[DFT-r2SCAN] Ta2Co21B6 (Fm-3m): average volume of tantalum atoms by Bader partitioning = 12.6 Å3, average volume of cobalt atoms by Bader partitioning = 10.3 Å3, average volume of boron atoms by Bader partitioning = 7.4 Å3
[r²SCAN+rVV10] C22H26O4 (P-1, triclinic): average volume of carbon atoms by Bader partitioning = 10.1 Å3, average volume of hydrogen atoms by Bader partitioning = 6.7 Å3, average volume of oxygen atoms by Bader partitioning = 15.5 Å3